First-principles data

Within HSE06, a (10-1) slab of K4Mo2O6S2·3H2O (space group C2/c, no. 15) (half a layer of O termination above half a layer of H, half a layer of O, O, H, half a layer of H, MoO, H, half a layer of O and K, from the bulk band edges) is found to have a surface ionization potential (IP) of 7.92 eV.